Calculated properties

Bi3Sn in Pmm2, orthorhombic was studied in HSEsol, where its computed band-gap energy equals 0.00 eV.

Within r²SCAN, ZnNi3Ca2As4 in P-4m2, tetragonal is found to have an average partial charge on calcium by Bader partitioning of 1.42 e, an average partial charge on nickel by Bader partitioning of -0.14 e, an average partial charge on zinc by Bader partitioning of 0.43 e and an average partial charge on arsenic by Bader partitioning of -0.71 e.

Within r2SCAN+rVV10, PuRbGeTe3 in P21/m, monoclinic is found to have a ΔEf of -0.96 eV/atom.

Fr3PoF8 in I-42m, tetragonal was studied in r²SCAN, where its nearest-neighbour bond length d(Po–F) equals 2.15 Å and its nearest-neighbour bond length d(Fr–F) equals 3.01 Å.

Within HSE, an O monovacancy (V_O) in MoCdTeO6 in P-421m, tetragonal (site 4e at 0.18 0.68 0.43) is found to have an ε(+2/+1) − Ev of 2.76 eV and an Ec − ε(+2/+1) of 1.56 eV.

Y4CuAu3 in Pmm2 was studied in r²SCAN, where its unscreened intraband plasma energy equals 3.57 eV, its lowest principal unscreened plasma frequency equals 3.04 eV, its lowest plasmon energy ħω_pl equals 12.51 eV, its quasi-static Q_LSPR (−ε1/ε2) at 633 nm equals 0.72, its absorptance averaged over the solar spectrum in the opaque limit equals 37 % and its luminous transmittance T_lum for a 10 nm thin film equals 39 %.

Pd3NaB in P6/mmm, hexagonal was studied in mBEEF, where its average volume per atom equals 14.6 A^3/atom.

PbZn7Sr16P16 in P1, triclinic was studied in HSEsol, where its total magnetic moment per atom equals 0.00 μ_B/atom.